Computed values

PBEsol+DMFT at 600 K run on FeSbO₂F₂ in No. 15 finished: proportion of states on the magnetic ions at that gap's poorer edge = 5 %